Formula; Space group; Method; Remark; Result
BaPtAu11 intermetallic; C2/m; r2SCAN; -; volume of the unit cell (Z = 2) 508.0 Å³
cesium molybdenum chloride (Cs2MoCl5); P4/mmm; vdW-DF2; not the ground state; "volume of the unit cell 287.5 Å³; number of atoms in the cell 8"
Mg3Hf2ZrIr3Al3; Imm2; HSE06; -; "volume of the unit cell 391.3 Å³; number of formula units Z 2"
Be3P2; P-4m2; r2SCAN; -; volume of the unit cell (Z = 1) 65.40 Å³
Y3ThN4; R-3m; r²SCAN+rVV10; -; "volume of the unit cell (hexagonal axes) 366.0 Å³; number of atoms in the cell 24; volume per atom 15.25 Å³"
MgLuCu2 intermetallic; Fm-3m; r2SCAN; -; "volume of the unit cell 274.8 Å³; number of formula units Z 4; volume per atom 17.17 Å³"
ZrAgAu intermetallic; I4mm; PET-OMat-S (machine-learned potential); -; "volume of the unit cell 114.8 Å³; number of atoms in the cell 6"
Mg2PdIn2 intermetallic; P4mm; r2SCAN; -; "volume of the unit cell (Z = 2) 205.2 Å³; volume per atom 20.52 Å³"